Calculated properties

hexagonal TaB$_{2}$ was studied in HSEsol, where its unit cell volume (Z = 1) equals 26.83 Å³ and its volume per atom equals 8.943 Å³.

Within PET-MAD-S 1.6 (machine-learned potential), SrAuSn2 in Cmcm is found to have a volume of the unit cell (16 atoms) of 444.4 Å³.